First-principles data

r²SCAN predicts that Mg5TiRh6 (Cmmm) has an energy above hull of 0.0 meV/atom, a cohesive energy of 4.45 eV/atom, a states at Fermi level of 0.41 per eV per atom, an unenhanced Sommerfeld coefficient of 11.5 mJ/(mol K²) and a density of 7.43 g/cm³. r2SCAN+rVV10 gives CsEuZnS3 (Cmcm) an energy above hull of 25 meV/atom, a cohesive energy of 3.93 eV/atom, a states at Fermi level of 0.41 per eV per atom, an unenhanced Sommerfeld coefficient of 5.76 mJ/(mol K²) and a density of 4.46 g/cm³. r²SCAN predicts that Pd4Au3Ge (I4/mmm) has an energy above hull of 70 meV/atom, a cohesive energy of 4.02 eV/atom, a states at Fermi level of 0.41 per eV per atom, an unenhanced Sommerfeld coefficient of 7.84 mJ/(mol K²), a density of 14.23 g/cm³ and a formation energy with spin-orbit coupling of -0.201 eV/atom. r²SCAN gives PtAuSb4 (P2_1/c) an energy above hull of 13 meV/atom, a cohesive energy of 3.50 eV/atom, a states at Fermi level of 0.42 per eV per atom, an unenhanced Sommerfeld coefficient of 5.88 mJ/(mol K²), a density of 10.06 g/cm³ and a formation energy with spin-orbit coupling of -0.280 eV/atom. r²SCAN gives ScZr2ZnO (P4/mmm) an energy above hull of 135 meV/atom, a cohesive energy of 5.24 eV/atom, a states at Fermi level of 0.59 per eV per atom, an unenhanced Sommerfeld coefficient of 6.90 mJ/(mol K²) and a density of 6.08 g/cm³. r²SCAN gives KZn3(CO3)4 (R32) an energy above hull of 62 meV/atom, a cohesive energy of 5.01 eV/atom, a states at Fermi level of 0.28 per eV per atom, an unenhanced Sommerfeld coefficient of 13.2 mJ/(mol K²) and a density of 3.69 g/cm³. r²SCAN gives Ag7Zn5 (C2/m) an energy above hull of 21 meV/atom, a cohesive energy of 2.31 eV/atom, a states at Fermi level of 0.25 per eV per atom, an unenhanced Sommerfeld coefficient of 7.1 mJ/(mol K²) and a density of 9.43 g/cm³. r²SCAN gives Nb5Mo4Mn (P4/mmm) an energy above hull of 32 meV/atom, a cohesive energy of 5.87 eV/atom, a states at Fermi level of 0.66 per eV per atom, an unenhanced Sommerfeld coefficient of 15.7 mJ/(mol K²) and a density of 9.11 g/cm³. r²SCAN predicts that LaCoRhSi2 (I-4m2) has an energy above hull of 17 meV/atom, a cohesive energy of 5.56 eV/atom, a states at Fermi level of 0.54 per eV per atom, an unenhanced Sommerfeld coefficient of 6.35 mJ/(mol K²) and a density of 6.94 g/cm³. r²SCAN gives V5Cr4Co (P4/mmm) an energy above hull of 47 meV/atom, a cohesive energy of 4.22 eV/atom, a states at Fermi level of 0.81 per eV per atom, an unenhanced Sommerfeld coefficient of 19.2 mJ/(mol K²) and a density of 6.94 g/cm³. r²SCAN predicts that Mn2Co (Pnma) has an energy above hull of 152 meV/atom, a cohesive energy of 3.80 eV/atom, a states at Fermi level of 0.70 per eV per atom, an unenhanced Sommerfeld coefficient of 4.95 mJ/(mol K²) and a density of 7.36 g/cm³. r²SCAN predicts that Pd2AgAl (P4/mmm) has an energy above hull of 2 meV/atom, a cohesive energy of 4.29 eV/atom, a states at Fermi level of 0.28 per eV per atom, an unenhanced Sommerfeld coefficient of 2.68 mJ/(mol K²) and a density of 9.59 g/cm³. r²SCAN predicts that LaZr2 (Cmcm) has an energy above hull of 113 meV/atom, a cohesive energy of 4.99 eV/atom, a states at Fermi level of 0.64 per eV per atom, an unenhanced Sommerfeld coefficient of 4.50 mJ/(mol K²) and a density of 6.42 g/cm³. r²SCAN gives Zr5SnP2 (I4/mcm) an energy above hull of 0.0 meV/atom, a cohesive energy of 5.91 eV/atom, a states at Fermi level of 0.80 per eV per atom, an unenhanced Sommerfeld coefficient of 14.96 mJ/(mol K²), a density of 6.71 g/cm³ and a formation energy with spin-orbit coupling of -1.105 eV/atom. r²SCAN gives Y4Sc5 (Fmmm) an energy above hull of 101 meV/atom, a cohesive energy of 3.97 eV/atom, a states at Fermi level of 1.28 per eV per atom, an unenhanced Sommerfeld coefficient of 27.18 mJ/(mol K²) and a density of 3.71 g/cm³. r²SCAN predicts that Ba2CoZn4 (I4/mmm) has an energy above hull of 135 meV/atom, a cohesive energy of 2.16 eV/atom, a states at Fermi level of 0.40 per eV per atom, an unenhanced Sommerfeld coefficient of 6.65 mJ/(mol K²) and a density of 5.17 g/cm³. r²SCAN gives ScCu8 (I4/mmm) an energy above hull of 90 meV/atom, a cohesive energy of 3.93 eV/atom, a states at Fermi level of 0.36 per eV per atom, an unenhanced Sommerfeld coefficient of 7.65 mJ/(mol K²) and a density of 8.14 g/cm³. r²SCAN predicts that CrNi3As4 (P2/m) has an energy above hull of 43 meV/atom, a cohesive energy of 3.90 eV/atom, a states at Fermi level of 0.44 per eV per atom, an unenhanced Sommerfeld coefficient of 8.32 mJ/(mol K²) and a density of 7.45 g/cm³. r²SCAN predicts that Fe14CoAl (Cmmm) has an energy above hull of 11 meV/atom, a cohesive energy of 4.68 eV/atom, a states at Fermi level of 0.48 per eV per atom, an unenhanced Sommerfeld coefficient of 18.1 mJ/(mol K²) and a density of 7.65 g/cm³. r2SCAN+U predicts that Hg2PuF4 (C2/m) has an energy above hull of 144 meV/atom, a states at Fermi level of 0.64 per eV per atom, an unenhanced Sommerfeld coefficient of 10.64 mJ/(mol K²), a density of 7.12 g/cm³ and a states at Fermi level with spin-orbit coupling of 0.65 per eV per atom. r²SCAN gives Ru2FeSi (P4/mmm) an energy above hull of 71 meV/atom, a cohesive energy of 5.87 eV/atom, a states at Fermi level of 0.35 per eV per atom, an unenhanced Sommerfeld coefficient of 3.32 mJ/(mol K²) and a density of 9.33 g/cm³. r2SCAN+rVV10 predicts that Ag3HfS4 (P-43m) has an energy above hull of 208 meV/atom, a cohesive energy of 4.10 eV/atom, a states at Fermi level of 0.70 per eV per atom, an unenhanced Sommerfeld coefficient of 13.28 mJ/(mol K²), a density of 4.74 g/cm³ and a formation energy with spin-orbit coupling of -0.539 eV/atom. r²SCAN predicts that MgMn3Pd12 (P4/mmm) has an energy above hull of 4 meV/atom, a cohesive energy of 4.17 eV/atom, a states at Fermi level of 0.86 per eV per atom, an unenhanced Sommerfeld coefficient of 32.5 mJ/(mol K²) and a density of 10.19 g/cm³. r²SCAN gives Zr3IrAl3 (Cmcm) an energy above hull of 116 meV/atom, a cohesive energy of 5.66 eV/atom, a states at Fermi level of 0.57 per eV per atom, an unenhanced Sommerfeld coefficient of 9.31 mJ/(mol K²), a density of 6.98 g/cm³ and a formation energy with spin-orbit coupling of -0.658 eV/atom.